DFT results

| Compound | Space group | Case | Theory | Result |
|---|---|---|---|---|
| Ba2IrO5 | Pnma | - | r2SCAN+rVV10 | net magnetic moment 0.00 μB/atom |
| NaSr2LaSe4 | P2/m | -1.5% biaxial strain in the (001) plane | r2SCAN+D3(BJ) | mean electronic relative permittivity 5.154; long-wavelength refractive index (mean over directions) 2.270 |
| 2H-WS2 | P63/mmc | Cl on S's site next to Nb on W's site | DFT-HSE06 | binding energy (positive if they attract) (Cl_S(+1) + Nb_W(-1) → Cl_S–Nb_W(0)) 0.81 eV |
| Cu2O3 | R-3c | - | r2SCAN+U | bulk modulus 204 GPa |